- SrCdZn2Sn (space group Imm2, orthorhombic): r²SCAN+rVV10+SOC unit cell volume (Z = 2) 231.4 Å³, volume per atom 23.14 Å³
- RuRh3In4 (space group P4/mmm, tetragonal): r2SCAN unit cell volume (Z = 1) 131.4 Å³
- MnHg2Pb2 (space group Fmmm, orthorhombic): PBEsol unit cell volume (20 atoms) 504.0 Å³, volume per atom 25.20 Å³
- Ni5Au (space group P4/mmm): HSE12s (remark: doubtful: the cell isn't fully relaxed) unit cell volume 78.69 Å³, number of formula units Z 1, volume per atom 13.11 Å³
- Mn4Rh4Ir3RuSi4 (space group P-43m, cubic): MACE-MPA-0 (machine-learned potential) unit cell volume (Z = 1) 213.9 Å³
- CuGe2P3 (space group Cc): PET-OMAD-S (machine-learned potential) unit cell volume 454.7 Å³, number of formula units Z 4
- PdZr3Ni2Si3 (space group P3m1): SevenNet-0 (machine-learned potential) unit cell volume 159.8 Å³, number of atoms in the cell 9, volume per atom 17.76 Å³
- delafossite CuGaO2 (space group R-3m, rhombohedral): PBEsol unit cell volume (hexagonal axes, 12 atoms) 131.3 Å³
- Sb4S3Te3 (space group C2/m): PBE+D3(BJ) unit cell volume 564.5 Å³, number of atoms in the cell 20, volume per atom 28.23 Å³
- Hf4Pt3NiGe4 (space group R3m, rhombohedral): MACE-MPA-0 (machine-learned potential) unit cell volume (hexagonal axes) 680.6 Å³, number of atoms in the cell 36, volume per atom 18.91 Å³
- ordered AsTe0.5Se2.5 (space group Cmcm, orthorhombic): r²SCAN+D4 unit cell volume (32 atoms) 916.5 Å³
- HIO3 (space group P212121, orthorhombic): r²SCAN+D4 unit cell volume 244.0 Å³, number of formula units Z 4, volume per atom 12.20 Å³
- MoRuCo (space group P63/mmc, hexagonal): LDA unit cell volume 75.22 Å³, number of atoms in the cell 6
- SrHgF4 (space group P4/mmm, tetragonal): PBEsol unit cell volume 90.70 Å³, number of formula units Z 1
- V3O2F4 (space group P41212, tetragonal): r²SCAN+rVV10 unit cell volume (36 atoms) 402.5 Å³
- wittichenite (BiCu3S3): r2SCAN unit cell volume 539.6 Å³, number of atoms in the cell 28